Calculated properties

Within LDA, thortveitite-type cobalt pyrophosphate is found to have a net spin moment of 0.5 μB per atom.

YbFe₂O₄ (space group R3̄m) was studied in rev-vdW-DF2 (remark: 4f moments left out), where its net spin moment equals 1.1 μB per atom.

Within r²SCAN+rVV10, Tl2OsBr4Cl2 (space group C2/m) is found to have a net spin moment of 0.0 μB per atom.

Within r2SCAN, CoNi₂Cu (space group R3̄m) is found to have a net spin moment of 0.8 μB per atom.